Computed values

Compound  Symmetry  Functional  Result
ErGa  Cmcm  DFT (r2SCAN)  minimum Ga–Ga interatomic distance 2.58 angstrom; shortest Er–Ga bond length 3.01 angstrom
CuSbOSe  Pmc21, orthorhombic  DFT (r2SCAN)  shortest Sb–O bond length 2.05 angstrom; shortest Cu–Se bond length 2.36 angstrom
YPt4Au  F-43m, cubic  DFT (r2SCAN)  minimum Pt–Pt interatomic distance 2.65 angstrom; shortest Pt–Au bond length 3.12 angstrom; shortest Y–Pt bond length 3.12 angstrom
CsPbPaS4  Imma, orthorhombic  r²SCAN+rVV10  shortest Pa–S bond length 2.57 angstrom; shortest Pb–S bond length 2.95 angstrom; shortest Cs–S bond length 3.28 angstrom
La3Mg2Ga  Cmmm, orthorhombic  DFT (r2SCAN)  shortest La–Ga bond length 3.21 angstrom; shortest La–Mg bond length 3.40 angstrom
Cu6FeTiSe8  P-42m, tetragonal  DFT (r2SCAN)  shortest Fe–Se bond length 2.36 angstrom; shortest Cu–Se bond length 2.39 angstrom; shortest Ti–Se bond length 2.42 angstrom
Ba2HgCdPb2  P3m1, trigonal  DFT (r2SCAN)  shortest Cd–Pb bond length 3.04 angstrom; shortest Hg–Pb bond length 3.04 angstrom; shortest Ba–Pb bond length 3.52 angstrom; shortest Ba–Hg bond length 3.53 angstrom
Ba2OsN4  P21/m  DFT (r2SCAN)  shortest Os–N bond length 1.78 angstrom; shortest Ba–N bond length 2.74 angstrom
FrSnP  P63mc  r²SCAN+rVV10  shortest Sn–P bond length 2.66 angstrom; shortest Fr–P bond length 3.50 angstrom
Sc6ON2  C2/m, monoclinic  DFT (r2SCAN)  shortest Sc–N bond length 2.20 angstrom; shortest Sc–O bond length 2.23 angstrom
Zr2Fe  C2/m, monoclinic  DFT (r2SCAN)  shortest Zr–Fe bond length 2.58 angstrom
Ti4Zn2In5  P2/m, monoclinic  DFT (r2SCAN)  minimum Zn–Zn interatomic distance 2.50 angstrom; shortest Ti–Zn bond length 2.72 angstrom; shortest Zn–In bond length 2.76 angstrom; minimum In–In interatomic distance 2.94 angstrom
BaCoO3  Cmcm  r²SCAN+U  shortest Co–O bond length 1.79 angstrom; shortest Ba–O bond length 2.78 angstrom
YPd2AgGa2  P-3m1  DFT (r2SCAN)  shortest Pd–Ga bond length 2.54 angstrom; shortest Ag–Ga bond length 2.87 angstrom; shortest Y–Pd bond length 3.14 angstrom
Mg6Ga12Sn  R-3, rhombohedral  DFT (r2SCAN)  minimum Ga–Ga interatomic distance 2.53 angstrom; shortest Mg–Ga bond length 2.81 angstrom; shortest Ga–Sn bond length 2.98 angstrom
V4Mo4Cr  I4/mmm, tetragonal  DFT (r2SCAN)  shortest V–Cr bond length 2.60 angstrom; shortest V–Mo bond length 2.61 angstrom